{"compound": "tetragonal Ag2InAlSe4", "space_group": "No. 82", "system": "Mg on the Al site, in the growth that favours it most", "method": "r2SCAN+rVV10 with HSE06 band edges", "formation energy in the 0 charge state with the Fermi level at the valence band maximum [eV]": 1.19, "formation energy in the -1 charge state with the Fermi level at the valence band maximum [eV]": 1.30}